| Crystal | Case | Functional | Thin-film refractive index (n) at λ = 248 nm | k_film(248 nm) |
|---|---|---|---|---|
| 3R-cuprous chromite | gap: G0W0, wavelength: 248, period: 100, width: 30, height: 150 | r2SCAN+U with the gap of VASP's G0W0 from r2SCAN, with independent particles | 2.59 | 1.45 |